r2SCAN shifted to the HSE06 gap predicts that Sr<sub>2</sub>YbTaO<sub>6</sub> (P2<sub>1</sub>/c, #14) has a long-wavelength refractive index of 1.82, an ε<sub>∞</sub> of 3.32, a n at 589 nm of 1.84, a zero-frequency electronic birefringence Δn(0) of 0.006, a Δn at 589 nm of 0.006 and an Abbe number (ν<sub>d</sub>) of 70.